r2SCAN with HSE06 band edges run on Si, As_i finished: emission linewidth at room temperature for electron capture by the +1 charge state = 0.23 eV
vdW-DF3-opt2 run on WInO4 (space group Cmmm) finished: near-Fermi-level density of states (DOS, window half-width ≈ 0.2 eV) = 0.215 states/eV per atom
r2SCAN run on Ta2FePtSn2 (space group I-42d), 600 K finished: third-order anharmonic force in classically sampled thermal configurations as a percent of the harmonic force = 17, four-phonon percentage of the total scattering rate of heat-carrying phonons = 5, coherences' conductivity κ_C as a percentage of total lattice thermal conductivity = 4
PET-OMat-S (machine-learned potential) run on Al4N3P (space group Cm), strained +1.5% in shear between [010] and [100] (remark: without LO-TO splitting) finished: highest optical phonon frequency at Γ = 629 cm^-1
r2SCAN run on spinel CoRh2S4 finished: highest NQR transition frequency for S = 0.427 MHz
HSE06 run on PdSiS3 (space group C2/m), -2.25% [010] uniaxial strain finished: computed electronic band gap = 2.30 eV
r2SCAN run on ZnGa2SiAs4 (space group I-42m) finished: phonon cutoff frequency = 399 cm^-1, highest long-wavelength LO phonon frequency ω_LO = 392 cm^-1, average phonon frequency = 198 cm^-1, Θ_D from the first moment of the phonon DOS = 381 K, largest phonon DOS gap = 96 cm^-1, zero-point energy (ZPE) = 36.9 meV atom⁻¹
DD-RSH-CAM run on Cu3TaSe2Te2 (space group Cmm2) finished: computed electronic band gap = 2.08 eV
r2SCAN with spin–orbit coupling run on CrFe2Pt (space group I4/mmm) finished: anisotropy constant K = 4.59 MJ/m³, E_MCA = 0.51 meV per magnetic atom, magnetocrystalline anisotropy field μ₀H_A = 21 T, magnetic hardness parameter √(K/(μ₀M_s²)) = 4.40, BH_max limit = 59 kJ/m³, spin magnetization μ₀M = 0.55 T
r2SCAN+DMFT at 600 K with a fixed double counting, paramagnetic run on Co4Al3Ge (space group Im-3m), double counting: fixed, kelvin: 600 finished: charge gap of the paramagnetic DMFT solution = 0.0 eV
r2SCAN run on Sc2InSe4 (space group Cmcm) finished: modulus of the indium nuclear quadrupole coupling e²Qq/h = 240 MHz, highest NQR transition frequency for In = 39.9 MHz
r2SCAN run on PrCuSb2 (space group P4/nmm) finished: DOS at E_F with SOC = 0.32 per eV per atom
r2SCAN+rVV10 run on rhombohedral Sb2Te3(0001)/cubic Si(111) junction finished: d_min (film–substrate) = 2.62 Å
r2SCAN run on W2Mo2CrC5 (space group Pm), Amm2-type order, 25% pairs of dissimilar atoms finished: near-Fermi-level density of states (DOS, window half-width ≈ 0.4 eV) = 0.219 states/eV per atom
HSE06 run on tetragonal Mo2N (remark: without LO-TO splitting) finished: highest optical phonon frequency at Γ = 661 cm^-1
r2SCAN run on Na3Sr(BO3)2 (space group P-3m1) finished: saturation magnetic polarisation J_s = 0.070 T, spin polarization P at the Fermi energy = -100 %